Computed values

orthorhombic Au3Li3GeSb2 in Imm2 was studied in r²SCAN, where its volume of the conventional unit cell (18 atoms) equals 360.9 Å³.

Within PBE, rhombohedral Co17Y2 is found to have a volume of the conventional unit cell (hexagonal axes, 57 atoms) of 722.8 Å³.